Calculated properties

We ran PBEsol on Nd2Ni2GeSi [P-6m2] and found that its enthalpy of formation is -0.69 eV/atom. We ran r2SCAN with spin–orbit coupling on hole-type charge carriers in ordered Mg0.75Hg0.25Se [Pmn21] and found that its thermopower at 300 K for a doping level of 1e+18 cm⁻³ is 572 μV/K, its thermopower at 300 K for a doping level of 1e+19 cm⁻³ is 376 μV/K, its thermopower at 300 K for a doping level of 1e+20 cm⁻³ is 193 μV/K and its thermopower at 300 K for a doping level of 1e+21 cm⁻³ is 58 μV/K. We ran r2SCAN+rVV10 on Ba5Ti4Ge(BO3)10 [R-3] and found that its magnetic moment is 0.00 μ_B/atom. We ran r2SCAN+rVV10 on CaH3SBr3 [Cm] and found that its hole effective mass along b is 4.9 m_0, its hole effective mass at 2 degrees from the crystallographic a direction is 5.2 m_0 and its hole mass 2° off the ab-plane normal is 9.8 m_0. When C19H17Cl2PPd [P-1] is calculated with r2SCAN+rVV10, the me* (DOS) is 6.0 m_0, the conduction-band effective DOS at 300 K is 3.7e+20 per cm³, the energy difference between the first and second conduction bands is 0.12 eV, the valence-band density-of-states effective mass is 15 m_0, the NV (300 K) is 1.4e+21 per cm³ and the splitting of the top two valence bands is 0.01 eV. When PrEuTiO4 [P-1] is calculated with r2SCAN+U, the ρ is 6.81 g/cc and the decomposition energy (negative if stable) is 63 meV atom⁻¹. We ran vdW-DF-cx on Ba2TcH7 [Cm] and found that its mh* (harmonic average over directions) is 4.308 m_0. When B at an interstitial site in glassy Al50N50 (mean over sites) is calculated with HSE06 (remark: this method missed its lab check in oxides; a learned potential made the glass; often inside a band), the vertical (Franck–Condon) +1 → +2 transition level above the VBM is 0.01 eV and the unrelaxed charge transition level, energy below E_CBM, +1 → +2 in the +1 geometry is 3.51 eV. When Al2Nb2C3 [C2/m] is calculated with PBEsol, the compression modulus is 192 GPa. When holes in MgHgTe2 [P-4m2] is calculated with HSE06 with spin–orbit coupling, the thermopower at 600 K for a doping level of 1e+18 cm⁻³ is 579 μV/K, the thermopower at 600 K for a doping level of 1e+19 cm⁻³ is 383 μV/K, the thermopower at 600 K for a doping level of 1e+20 cm⁻³ is 198 μV/K and the thermopower at 600 K for a doping level of 1e+21 cm⁻³ is 71 μV/K. When NiRhF6 [Fm-3m] is calculated with r2SCAN+U, the magnetic moment is 0.38 μ_B/atom. When YMgSc4Se8 [R3m] is calculated with r2SCAN+rVV10, the Y 4d contribution to N(EF) in states per eV per Y atom is 0.48, the Sc 3d contribution to N(EF) in states per eV per Sc atom is 1.18 and the Se 4p contribution to N(EF) in states per eV per Se atom is 0.037. We ran SevenNet-0 (machine-learned potential) on HfTi3Mn3Ir [Pmmm] and found that its isotropic aggregate VS is 2.289 km s⁻¹ and its Debye temperature from elastic constants is 317.0 K. When BaBiCuSe3 [P21/m] is calculated with r2SCAN+rVV10, the square root of the per-axis mean-square displacement (MSD) of Ba at 0 K is 0.041 Å, the square root of the per-axis mean-square displacement (MSD) of Bi at 0 K is 0.037 Å, the square root of the per-axis mean-square displacement (MSD) of Cu at 0 K is 0.058 Å and the square root of the per-axis mean-square displacement (MSD) of Se at 0 K is 0.045 Å. We ran r2SCAN+rVV10 on Cs2Rb3InBr6 [C2/m] and found that its volume per atom is 41.6 A^3/atom. We ran r2SCAN+rVV10 with HSE06 band edges on a vacancy on the Mg sublattice in AgMg2AlSe4 [I-42m] (remark: further charges may be stable) and found that its (-/2-) thermodynamic transition level above the valence band edge is 1.48 eV and its (-/2-) thermodynamic transition level below the conduction band edge is 1.43 eV. We ran HSE06 on the (010) surface of orthorhombic-I HfO2 [Pbca] (15.0 Å film) and found that its calculated Eg is 5.39 eV. Experimentally, bulk HfO2 (phase not stated) has a band gap of 6.0 eV. When NbPt4Se8Te2 [P3m1] (+1.6% biaxial strain in the (0001) plane) is calculated with HSE06+D3(BJ), the density of states within about 0.4 eV of the Fermi energy is 0.261 states/eV per atom. When Ga (gallium) [P-1] is calculated with r2SCAN, the density of electronic states at εF is 0.34 per eV per atom. We ran r2SCAN with HSE06 band edges on Rb vacancy in RbGaCr2O8 [C2/m] (in equilibrium with the phases into which the crystal would decompose) and found that its E_form (EF at midgap) is 1.76 eV. When Ca2ScPt4Si3 [P-4m2] is calculated with r2SCAN, the resistivity–mean free path product along the worst axis is 31.9 ×10⁻¹⁶ Ω m². When Mg4CuAu5 [P4/mmm] is calculated with r2SCAN, the modulus of rigidity is 31.9 GPa, the modulus of elasticity is 86.7 GPa, the lateral contraction ratio ν is 0.36, the ρ is 11.3 g/cc, the bulk modulus (K) is 101 GPa and the universal anisotropy index (5G_V/GR + KV/KR − 6) is 3.7. We ran r2SCAN+rVV10 on Ag5PtCl12 [P-1] and found that its magnetic moment is 0.17 μ_B/atom. We ran r2SCAN on Ba6Ag2S [P21/c] and found that its hull distance is 43 meV atom⁻¹, its cohesive energy is 2.94 eV/atom and its ρ is 4.31 g/cc. When hole-type charge carriers in LiLaP4O12 (lithium lanthanum tetraphosphate) [C2/c] is calculated with HSE06 with spin–orbit coupling (remark: The holes are so heavy that they may hop rather than move in bands, which the calculation assumes), the maximum PF/τ at 300 K is 3.6 ×10¹⁰ W/(m K² s), the maximum PF/τ at 600 K is 3.9 ×10¹⁰ W/(m K² s) and the maximum PF/τ at 900 K is 3.9 ×10¹⁰ W/(m K² s). We ran WC on Pt3Ag2 [C2/m] and found that its density of states within about 0.4 eV of the Fermi energy is 0.806 states/eV per atom. We ran HISS on AgAuCu3In [P-3m1] (P-3m1 order with 0% unlike pairs) and found that its density of states within about 0.4 eV of the Fermi energy is 0.231 states/eV per atom. We ran r2SCAN with spin–orbit coupling on hole-type charge carriers in AgAuCl4 (silver tetrachloroaurate) [C2/c] (remark: The undoped crystal's own electrons and holes change the coefficient by 10 μV/K or more up to 10¹⁸ per cm³ at 600 K and up to 10¹⁹ at 900 K, and the second set's often at heavier doping and lower temperature too. Those values, of which some even have their sign reversed, hang on the gap, and on giving electrons and holes the same relaxation time. r2SCAN usually makes a gap too narrow. HSE06 gives these bands a gap of 1.83 eV) and found that its maximum PF/τ at 300 K is 12 ×10¹⁰ W/(m K² s). We ran r2SCAN on the (1 0 1) face of Na2W2O5N [P4/mmm] and found that its E_surf is 1.12 J/m^2. When CaY3Ru [P21/m] is calculated with r2SCAN, the Drude plasma energy ħΩ_p is 1.92 eV, the rms electron group velocity at EF is 2.01 ×10⁵ m/s, the electrical resistivity times electron MFP is 29.4 ×10⁻¹⁶ Ω m², the minimum unscreened plasma frequency is 1.67 eV, the Drude plasma energy (maximum over directions) is 2.28 eV and the ρλ product along the best axis is 22.1 ×10⁻¹⁶ Ω m². When ZrFe4Ir [F-43m] is calculated with r2SCAN, the lightness (L*) is 81, the a* is 1, the CIELAB b* (+ yellow, − blue) is 4 and the chroma (C*ab) is 4. When a Zn atom occupying an Al lattice site adjacent to a N atom occupying an O lattice site in alpha-aluminum oxide [R-3c] is calculated with r2SCAN, the (2+/0) thermodynamic transition level above the valence band edge is 0.58 eV, the (0/-) thermodynamic transition level above the valence band edge is 1.38 eV and the (-/2-) thermodynamic transition level above the valence band edge is 3.09 eV.